{"formula": "AgAlSi3O8", "sg": "P-1", "xc": "DFT (r2SCAN)", "rms displacement along one axis at 0 K (Ag) [Å]": 0.054, "rms displacement along one axis at 0 K (Al) [Å]": 0.045, "rms displacement along one axis at 0 K (Si) [Å]": 0.043, "rms displacement along one axis at 0 K (O) [Å]": 0.062}
{"formula": "Ni₂Li₃SbO₆", "sg": "C2/m", "xc": "r²SCAN+U", "rms displacement along one axis at 0 K (Li) [Å]": 0.094, "rms displacement along one axis at 0 K (Ni) [Å]": 0.038, "rms displacement along one axis at 0 K (Sb) [Å]": 0.029, "rms displacement along one axis at 0 K (O) [Å]": 0.053}
{"formula": "CrCaF₅", "sg": "C2/c", "xc": "r²SCAN+U", "rms displacement along one axis at 0 K (Ca) [Å]": 0.047, "rms displacement along one axis at 0 K (Cr) [Å]": 0.038, "rms displacement along one axis at 0 K (F) [Å]": 0.069}
{"formula": "Y₂CaGe₄O₁₂", "sg": "Cmme", "xc": "DFT (r2SCAN)", "rms displacement along one axis at 0 K (Ca) [Å]": 0.051, "rms displacement along one axis at 0 K (Y) [Å]": 0.037, "rms displacement along one axis at 0 K (Ge) [Å]": 0.035, "rms displacement along one axis at 0 K (O) [Å]": 0.057}
{"formula": "SrO3", "sg": "Aea2", "xc": "DFT (r2SCAN)", "rms displacement along one axis at 0 K (Sr) [Å]": 0.044, "rms displacement along one axis at 0 K (O) [Å]": 0.067}
{"formula": "Cu₄Er₃Si₄", "sg": "Immm", "xc": "DFT (r2SCAN)", "rms displacement along one axis at 0 K (Er) [Å]": 0.031, "rms displacement along one axis at 0 K (Cu) [Å]": 0.045, "rms displacement along one axis at 0 K (Si) [Å]": 0.048}
{"formula": "mullite-type Mn₂GdO₅", "xc": "r²SCAN+U", "rms displacement along one axis at 0 K (Gd) [Å]": 0.030, "rms displacement along one axis at 0 K (Mn) [Å]": 0.035, "rms displacement along one axis at 0 K (O) [Å]": 0.052}
{"formula": "SrGe₄O₉", "sg": "P321", "xc": "DFT (r2SCAN)", "rms displacement along one axis at 0 K (Sr) [Å]": 0.049, "rms displacement along one axis at 0 K (Ge) [Å]": 0.036, "rms displacement along one axis at 0 K (O) [Å]": 0.057}
{"formula": "BiK₃Te₃", "sg": "P2₁3", "xc": "r²SCAN+rVV10", "rms displacement along one axis at 0 K (K) [Å]": 0.068, "rms displacement along one axis at 0 K (Bi) [Å]": 0.042, "rms displacement along one axis at 0 K (Te) [Å]": 0.048}
{"formula": "Mn₃CaCl₈", "sg": "R3̄m", "xc": "r²SCAN+U+rVV10", "rms displacement along one axis at 0 K (Ca) [Å]": 0.059, "rms displacement along one axis at 0 K (Mn) [Å]": 0.054, "rms displacement along one axis at 0 K (Cl) [Å]": 0.059}
{"formula": "hcp Zn", "sg": "P6₃/mmc", "xc": "DFT (r2SCAN)", "rms displacement along one axis at 0 K (Zn) [Å]": 0.050}
{"formula": "Li₄Be₃P₃O₁₂Cl", "sg": "P4̄3n", "xc": "DFT (r2SCAN)", "rms displacement along one axis at 0 K (Li) [Å]": 0.085, "rms displacement along one axis at 0 K (Be) [Å]": 0.058, "rms displacement along one axis at 0 K (P) [Å]": 0.039, "rms displacement along one axis at 0 K (O) [Å]": 0.055, "rms displacement along one axis at 0 K (Cl) [Å]": 0.062}
{"formula": "hexagonal Mn₃Ge", "sg": "P6₃/mmc", "xc": "DFT (r2SCAN)", "rms displacement along one axis at 0 K (Mn) [Å]": 0.044, "rms displacement along one axis at 0 K (Ge) [Å]": 0.040}
{"formula": "ScY₂SbO₇", "sg": "Imma", "xc": "DFT (r2SCAN)", "rms displacement along one axis at 0 K (Y) [Å]": 0.039, "rms displacement along one axis at 0 K (Sc) [Å]": 0.039, "rms displacement along one axis at 0 K (Sb) [Å]": 0.027, "rms displacement along one axis at 0 K (O) [Å]": 0.055}
{"formula": "LiMnO₄·3H₂O", "sg": "P6₃mc", "xc": "r²SCAN+rVV10", "rms displacement along one axis at 0 K (Li) [Å]": 0.090, "rms displacement along one axis at 0 K (Mn) [Å]": 0.046, "rms displacement along one axis at 0 K (O) [Å]": 0.073, "rms displacement along one axis at 0 K (H) [Å]": 0.154}
{"formula": "Zr₂CN", "sg": "P4/mmm", "xc": "DFT (r2SCAN)", "rms displacement along one axis at 0 K (Zr) [Å]": 0.032, "rms displacement along one axis at 0 K (C) [Å]": 0.052, "rms displacement along one axis at 0 K (N) [Å]": 0.052}
{"formula": "ScAlWO6", "sg": "P-31c", "xc": "DFT (r2SCAN)", "rms displacement along one axis at 0 K (Sc) [Å]": 0.043, "rms displacement along one axis at 0 K (Al) [Å]": 0.044, "rms displacement along one axis at 0 K (W) [Å]": 0.027, "rms displacement along one axis at 0 K (O) [Å]": 0.052}
{"formula": "pseudolyonsite (V₂Cu₃O₈)", "xc": "DFT (r2SCAN)", "rms displacement along one axis at 0 K (Cu) [Å]": 0.043, "rms displacement along one axis at 0 K (V) [Å]": 0.038, "rms displacement along one axis at 0 K (O) [Å]": 0.059}
{"formula": "FrSbBrF₃", "sg": "P1̄", "xc": "DFT (r2SCAN)", "rms displacement along one axis at 0 K (Fr) [Å]": 0.047, "rms displacement along one axis at 0 K (Sb) [Å]": 0.046, "rms displacement along one axis at 0 K (Br) [Å]": 0.063, "rms displacement along one axis at 0 K (F) [Å]": 0.078}
{"formula": "Ag2CO3", "sg": "P21/m", "xc": "DFT (r2SCAN)", "rms displacement along one axis at 0 K (Ag) [Å]": 0.049, "rms displacement along one axis at 0 K (C) [Å]": 0.055, "rms displacement along one axis at 0 K (O) [Å]": 0.067}
{"formula": "Ca2In2S5", "sg": "P-3m1", "xc": "r²SCAN+rVV10", "rms displacement along one axis at 0 K (Ca) [Å]": 0.052, "rms displacement along one axis at 0 K (In) [Å]": 0.042, "rms displacement along one axis at 0 K (S) [Å]": 0.054}
{"formula": "Pt₂NiO₆", "sg": "P3̄1m", "xc": "r²SCAN+U", "rms displacement along one axis at 0 K (Ni) [Å]": 0.040, "rms displacement along one axis at 0 K (Pt) [Å]": 0.025, "rms displacement along one axis at 0 K (O) [Å]": 0.052}
{"formula": "ZnP₂S₆", "sg": "C2/c", "xc": "DFT (r2SCAN)", "rms displacement along one axis at 0 K (Zn) [Å]": 0.053, "rms displacement along one axis at 0 K (P) [Å]": 0.048, "rms displacement along one axis at 0 K (S) [Å]": 0.058}
{"formula": "MgB₁₂C₂", "sg": "Imma", "xc": "DFT (r2SCAN)", "rms displacement along one axis at 0 K (Mg) [Å]": 0.058, "rms displacement along one axis at 0 K (B) [Å]": 0.048, "rms displacement along one axis at 0 K (C) [Å]": 0.046}
{"formula": "PdCoAgO₄", "sg": "Imma", "xc": "r²SCAN+U", "rms displacement along one axis at 0 K (Ag) [Å]": 0.040, "rms displacement along one axis at 0 K (Co) [Å]": 0.033, "rms displacement along one axis at 0 K (Pd) [Å]": 0.030, "rms displacement along one axis at 0 K (O) [Å]": 0.050}
{"formula": "Zn₄Ag₃F₁₂", "sg": "Im3̄", "xc": "DFT (r2SCAN)", "rms displacement along one axis at 0 K (Ag) [Å]": 0.046, "rms displacement along one axis at 0 K (Zn) [Å]": 0.042, "rms displacement along one axis at 0 K (F) [Å]": 0.069}
{"formula": "CsICl₂", "sg": "R3̄m", "xc": "r²SCAN+rVV10", "rms displacement along one axis at 0 K (Cs) [Å]": 0.053, "rms displacement along one axis at 0 K (I) [Å]": 0.047, "rms displacement along one axis at 0 K (Cl) [Å]": 0.068}
{"formula": "Fe2GeO4", "sg": "I41/a", "xc": "r²SCAN+U", "rms displacement along one axis at 0 K (Fe) [Å]": 0.041, "rms displacement along one axis at 0 K (Ge) [Å]": 0.034, "rms displacement along one axis at 0 K (O) [Å]": 0.054}
{"formula": "GaFe₃Ge₂", "sg": "P6/mmm", "xc": "DFT (r2SCAN)", "rms displacement along one axis at 0 K (Fe) [Å]": 0.038, "rms displacement along one axis at 0 K (Ga) [Å]": 0.042, "rms displacement along one axis at 0 K (Ge) [Å]": 0.041}
{"formula": "InGeTe₃", "sg": "R3̄", "xc": "r²SCAN+rVV10", "rms displacement along one axis at 0 K (In) [Å]": 0.046, "rms displacement along one axis at 0 K (Ge) [Å]": 0.044, "rms displacement along one axis at 0 K (Te) [Å]": 0.042}
{"formula": "KSH", "sg": "P2₁/m", "xc": "DFT (r2SCAN)", "rms displacement along one axis at 0 K (K) [Å]": 0.070, "rms displacement along one axis at 0 K (H) [Å]": 0.191, "rms displacement along one axis at 0 K (S) [Å]": 0.072}
{"formula": "ZrZnSr₂S₅", "sg": "Cmc2₁", "xc": "DFT (r2SCAN)", "rms displacement along one axis at 0 K (Sr) [Å]": 0.046, "rms displacement along one axis at 0 K (Zn) [Å]": 0.051, "rms displacement along one axis at 0 K (Zr) [Å]": 0.041, "rms displacement along one axis at 0 K (S) [Å]": 0.052}